First-principles data

Formula, Symmetry, Method, Result
K3LuBr6, P-31c, r²SCAN+rVV10, cell volume 754.4 Å³; number of formula units Z 2
Sn3Si2GeN8, Cm, vdW-DF-cx, volume of the conventional unit cell 312.5 Å³; number of formula units Z 2
Hf2NbSn, Cmcm, DFT-r2SCAN, unit cell volume 328.3 Å³; number of atoms in the cell 16
KBeAs, P-6m2, vdW-DF2, unit cell volume (3 atoms) 71.70 Å³